Computed values

- Y2Rh2Ga (space group Immm): r2SCAN meta-GGA E_above_hull 0.0 meV atom⁻¹, atomization energy per atom 5.32 eV per atom, DOS at the Fermi level 0.50 per eV per atom, Sommerfeld parameter γ from the bare DOS at EF 5.85 mJ/(mol K²), D_calc 7.55 g/cc
- ThRh2B2C (space group I4/mmm): r2SCAN meta-GGA E_above_hull 0.0 meV atom⁻¹, atomization energy per atom 6.88 eV per atom, DOS at the Fermi level 0.17 per eV per atom, Sommerfeld parameter γ from the bare DOS at EF 2.40 mJ/(mol K²), D_calc 10.26 g/cc, formation energy per atom including spin-orbit coupling -0.741 eV per atom
- AgCrI4 (space group C2/m): r²SCAN+U+rVV10 E_above_hull 43 meV atom⁻¹, DOS at the Fermi level 0.14 per eV per atom, Sommerfeld parameter γ from the bare DOS at EF 2.04 mJ/(mol K²), D_calc 5.70 g/cc, formation energy per atom including spin-orbit coupling -0.412 eV per atom
- EuCd2As2 (space group P-3m1): r²SCAN+rVV10 E_above_hull 0.0 meV atom⁻¹, atomization energy per atom 3.02 eV per atom, DOS at the Fermi level 0.04 per eV per atom, Sommerfeld parameter γ from the bare DOS at EF 0.50 mJ/(mol K²), D_calc 7.10 g/cc
- florenskyite (TiFeP), (001) face, 10.1 Å film: PBEsol+DMFT γel 19.440 mJ/(mol K²)
- LaSc2Mg9 (space group R-3m): r2SCAN meta-GGA E_above_hull 50 meV atom⁻¹, atomization energy per atom 2.31 eV per atom, DOS at the Fermi level 0.81 per eV per atom, Sommerfeld parameter γ from the bare DOS at EF 22.8 mJ/(mol K²), D_calc 2.50 g/cc
- rutile NiF2 (space group P42/mnm): r²SCAN+U entropy of lattice vibrations at 50 K 3.0 J/(mol K), entropy of lattice vibrations at 100 K 14.1 J/(mol K), entropy of lattice vibrations at 200 K 41.4 J/(mol K), entropy of lattice vibrations at 298 K 64.5 J/(mol K), entropy of lattice vibrations at 600 K 111.9 J/(mol K), entropy of lattice vibrations at 1000 K 148.8 J/(mol K) [measured: standard entropy = 73.6 J/(mol K) (298 K)]
- ZrSnO4 (space group P21/c): r2SCAN meta-GGA lowest ω_opt(Γ) (< 0 if imaginary) 98.93 cm⁻¹, directionally averaged linear coefficient of thermal expansion (CTE) at 300 K 2.771 ppm/K, thermodynamic Grüneisen parameter γth at 300 K 0.686, constant-pressure heat capacity at 300 K 113.88 J/(mol K), S(298.15 K) 109.68 J/(mol K)